First-principles data

[DFT (r2SCAN)] V5Mo4Zn (space group P4/mmm): E_f = -0.09 eV atom⁻¹